SrCd2P2 (P-3m1)
functional: r2SCAN
unit-cell volume (Z = 1): 119.9 Å³

Li2NiW2O8 (P-1)
functional: r2SCAN+U
unit cell volume: 134.0 Å³
number of formula units Z: 1